r2SCAN predicts that rhombohedral Pd$_6$Ba$_2$SbAs (space group R$\bar{3}$m, No. 166) has a cell volume (hexagonal axes) of 689.1 Å³, a number of formula units Z of 3 and a volume per atom of 22.97 Å³.
r²SCAN+rVV10 predicts that monoclinic BaTe$_2$ (space group C2/m, No. 12) has a cell volume (6 atoms) of 240.3 Å³ and a volume per atom of 40.05 Å³.
PBE+U predicts that monoclinic Ga$_4$Cu$_4$Gd$_3$ (space group Cm, No. 8) has a cell volume of 422.6 Å³, a number of formula units Z of 2 and a volume per atom of 19.21 Å³.
MACE-MPA-0+D3(BJ) (machine-learned potential) gives trigonal Nb$_2$ZnSr$_3$O$_9$ (space group P$\bar{3}$m1, No. 164) a cell volume (Z = 1) of 197.9 Å³.
PBEsol predicts that Sn7C (space group P-43m) has a cell volume of 234.5 Å³ and a number of atoms in the cell of 8.
PET-MAD-S 1.6 (machine-learned potential) gives face-centered cubic Zr a cell volume of 94.50 Å³, a number of atoms in the cell of 4 and a volume per atom of 23.63 Å³.
revPBE gives cubic Sr (space group Fm$\bar{3}$m, No. 225) a cell volume of 230.0 Å³, a number of atoms in the cell of 4 and a volume per atom of 57.49 Å³.
r²SCAN+rVV10 gives tetragonal C$_8$H$_{24}$FeGe$_4$N$_2$S$_{10}$ (space group I$\bar{4}$, No. 82) a cell volume (Z = 2) of 1245 Å³.
r2SCAN predicts that tetragonal Ga$_2$ZnSe$_4$ (space group P$\bar{4}$2m, No. 111) has a cell volume (7 atoms) of 167.9 Å³.
PET-OMat-S (machine-learned potential) predicts that orthorhombic HgCdSe$_2$ (space group Pmn2$_1$, No. 31) has a cell volume (8 atoms) of 243.0 Å³ and a volume per atom of 30.38 Å³.
optB88-vdW gives rhombohedral PtLa$_2$Te (space group R$\bar{3}$m, No. 166) a cell volume (hexagonal axes) of 376.6 Å³ and a number of atoms in the cell of 12.
OFR2 gives monoclinic AuRbTeSe$_2$ (space group C2/c, No. 15) a cell volume (20 atoms) of 615.2 Å³ and a volume per atom of 30.76 Å³.
r²SCAN+rVV10 gives monoclinic C$_6$H$_{15}$N$_3$O$_7$ (space group P2$_1$, No. 4) a cell volume (62 atoms) of 513.4 Å³.
PBEsol gives hexagonal FeMn$_3$ (space group P6$_3$/mmc, No. 194) a cell volume (8 atoms) of 81.38 Å³.
PBE gives tetragonal Na5HoTe4 (space group I4_1/amd, #141) a cell volume (Z = 4) of 1488 Å³ and a volume per atom of 37.21 Å³.
WC gives t-NbLaO$_4$ a cell volume (Z = 4) of 333.3 Å³.
r2SCAN gives hexagonal La$_{10}$Si$_3$Sb$_3$ (space group P$\bar{6}$2m, No. 189) a cell volume (16 atoms) of 509.0 Å³ and a volume per atom of 31.81 Å³.
r2SCAN predicts that tetragonal Ru$_4$YLaSi$_4$ (space group P4mm, No. 99) has a cell volume (Z = 1) of 171.0 Å³.
PET-OMAD-S (machine-learned potential) gives anatase HfO$_2$ a cell volume (12 atoms) of 165.5 Å³.
MACE-MPA-0 (machine-learned potential) gives RhNi3Cu3Al (space group R3m) a cell volume (hexagonal axes, 24 atoms) of 290.0 Å³.
r2SCAN predicts that tetragonal ordered Rb2.5K0.5MoSe4 (space group P-42m) has a cell volume of 559.7 Å³, a number of atoms in the cell of 16 and a volume per atom of 34.98 Å³.
PBEsol predicts that rhombohedral Mo$_2$W$_2$Nb$_3$ (space group R$\bar{3}$m, No. 166) has a cell volume (hexagonal axes, 21 atoms) of 340.6 Å³.
r2SCAN predicts that orthorhombic CoV$_2$Ti (space group Immm, No. 71) has a cell volume of 104.6 Å³, a number of formula units Z of 2 and a volume per atom of 13.08 Å³.
PBEsol gives monoclinic InZn$_2$Y$_8$ (space group C2/m, No. 12) a cell volume of 585.3 Å³, a number of atoms in the cell of 22 and a volume per atom of 26.60 Å³.
HSE06+D3 gives orthorhombic BiLi$_2$K$_4$Sb (space group Pmma, No. 51) a cell volume (Z = 2) of 507.8 Å³.
r²SCAN+U gives monoclinic FeBe$_2$Y$_2$Si$_2$O$_{10}$ (space group P2$_1$/c, No. 14) a cell volume (Z = 2) of 353.9 Å³.
PET-MAD-S 1.6 (machine-learned potential) predicts that monoclinic Sn$_7$Si$_5$ (space group C2, No. 5) has a cell volume (24 atoms) of 680.9 Å³.
PBE+D3(BJ) gives monoclinic W$_2$S$_3$Se (space group Cm, No. 8) a cell volume (24 atoms) of 431.9 Å³.
PBEsol gives trigonal PbCa$_2$O$_3$ (space group P$\bar{3}$m1, No. 164) a cell volume (Z = 1) of 89.04 Å³.
PBEsol gives tetragonal IrFeLaSi$_2$ (space group I$\bar{4}$m2, No. 119) a cell volume (10 atoms) of 165.8 Å³.
PET-OMat-S+D3(BJ) (machine-learned potential) gives trigonal TiSiC$_2$ (space group P3m1, No. 156) a cell volume (Z = 2) of 92.58 Å³.
PBEsol predicts that monoclinic PbTl$_2$HgBr$_4$ (space group C2/m, No. 12) has a cell volume (Z = 2) of 518.2 Å³ and a volume per atom of 32.39 Å³.